With WC, we obtain for SrPbSe<sub>2</sub> [P4/mmm] a unit cell volume of 117.8 Å³ and a number of atoms in the cell of 4.
With MACE-MPA-0 (machine-learned potential), we obtain for Pb<sub>2</sub>HfTiO<sub>6</sub> [R3] (remark: doubtful: it relaxed to a cell whose proportions differ from the given one's by over 8%) a unit cell volume (hexagonal axes, 30 atoms) of 553.4 Å³.
Calculations on Hf<sub>3</sub>TaTi<sub>2</sub>N<sub>6</sub> [C2/m] with r2SCAN yield a unit cell volume (Z = 2) of 258.7 Å³.
With PET-OMat-S (machine-learned potential), we obtain for Ca2PtCuAl4 [Pm] a cell volume V of 157.8 Å³ and a number of atoms in the cell of 8.
With PBEsol, we obtain for HfCu<sub>2</sub>In [Fm-3m] a cell volume V (Z = 4) of 251.7 Å³ and a volume per atom of 15.73 Å³.
With MACE-MPA-0 (machine-learned potential), we obtain for NbTaGe [Fmmm] a unit-cell volume (24 atoms) of 417.9 Å³ and a volume per atom of 17.41 Å³.
Calculations on Y<sub>12</sub>Ni<sub>6</sub>Tl [Im-3] with r2SCAN yield a conventional cell volume (Z = 2) of 921.5 Å³.
Calculations on Cu2SiSe3 [Cm] with PET-OMAD-S (machine-learned potential) yield a cell volume V of 243.6 Å³, a number of atoms in the cell of 12 and a volume per atom of 20.30 Å³.
Calculations on InGaP<sub>2</sub> [Pmn2<sub>1</sub>] with PBEsol yield a conventional cell volume (8 atoms) of 180.8 Å³.
With PBE, we obtain for TiNbGe<sub>4</sub> [Amm2] a volume of the unit cell (Z = 2) of 199.7 Å³ and a volume per atom of 16.65 Å³.
Calculations on SnSi<sub>3</sub>O<sub>8</sub> [C2] with SevenNet-0 (machine-learned potential) yield a volume of the unit cell of 396.7 Å³ and a number of formula units Z of 2.
Calculations on FeIn<sub>2</sub>Se<sub>3</sub>S [P4<sub>1</sub>] with r²SCAN+rVV10 yield a unit cell volume (28 atoms) of 663.6 Å³.
With PBEsol, we obtain for CaZnO<sub>2</sub> [C2/m] a unit cell volume (24 atoms) of 281.7 Å³.
Calculations on BaCO<sub>3</sub> (barium carbonate) [R3m] with OFR2 yield a unit cell volume (hexagonal axes, 15 atoms) of 217.0 Å³ and a volume per atom of 14.47 Å³.
Calculations on rhombohedral Al4C3 [R-3m] with PBEsol yield a cell volume (hexagonal axes, 21 atoms) of 241.2 Å³ and a volume per atom of 11.49 Å³.
With r²SCAN+rVV10, we obtain for B2 HfRh a cell volume (Z = 1) of 34.08 Å³ and a volume per atom of 17.04 Å³.
With r²SCAN+rVV10, we obtain for Zn<sub>4</sub>Sb<sub>2</sub>S<sub>7</sub> [Cm] a unit cell volume (26 atoms) of 595.1 Å³.
With r²SCAN+rVV10, we obtain for C<sub>12</sub>H<sub>13</sub>ClN<sub>2</sub>O<sub>4</sub> [P2<sub>1</sub>] a cell volume V (64 atoms) of 619.5 Å³.
Calculations on ZrWSe<sub>2</sub>Te<sub>2</sub> [P2/m] with PBEsol yield a unit cell volume of 142.9 Å³ and a number of atoms in the cell of 6.
With r²SCAN+rVV10, we obtain for NiRhAl<sub>2</sub> [R3m] a cell volume V (hexagonal axes) of 161.3 Å³ and a number of formula units Z of 3.
Calculations on GaAlO3 [Cm] with MACE-MPA-0+D3(BJ) (machine-learned potential) yield a unit cell volume (Z = 4) of 201.8 Å³.
Calculations on delafossite copper gallium oxide with AM05 yield a conventional cell volume (hexagonal axes, Z = 3) of 132.2 Å³.
Calculations on CaAgIn2 [R3m] with optB88-vdW yield a unit-cell volume (hexagonal axes) of 316.0 Å³ and a number of atoms in the cell of 12.
Calculations on Ti<sub>4</sub>CuNi [P4/mmm] with PBEsol yield a volume of the unit cell (Z = 1) of 86.96 Å³.
With r2SCAN, we obtain for NiPt<sub>2</sub>Sn<sub>6</sub> [P4bm] a volume of the unit cell (18 atoms) of 383.4 Å³ and a volume per atom of 21.30 Å³.
With PBEsol, we obtain for InBiSe<sub>2</sub> [R3m] a unit cell volume (hexagonal axes) of 339.0 Å³ and a number of atoms in the cell of 12.
Calculations on Mg2Zn3As2Te2 [P-421m] with r²SCAN+rVV10 yield a cell volume (18 atoms) of 455.8 Å³ and a volume per atom of 25.32 Å³.
With PBEsol, we obtain for K<sub>2</sub>Cd<sub>2</sub>OSe<sub>2</sub> [C2/m] a unit cell volume (Z = 2) of 347.2 Å³.
Calculations on InAl2Sb3 [P3m1] with MACE-MPA-0+D3(BJ) (machine-learned potential) yield a cell volume V of 184.0 Å³ and a number of atoms in the cell of 6.
With r2SCAN, we obtain for PdSi<sub>3</sub>As<sub>2</sub> [P1] a cell volume (12 atoms) of 224.0 Å³.
With r²SCAN+rVV10, we obtain for Ti<sub>3</sub>NbAs<sub>5</sub> [Cm] a cell volume V (Z = 16) of 2553 Å³ and a volume per atom of 17.73 Å³.
Calculations on sellaite (magnesium fluoride) with PBE yield a cell volume V of 67.68 Å³, a number of atoms in the cell of 6 and a volume per atom of 11.28 Å³.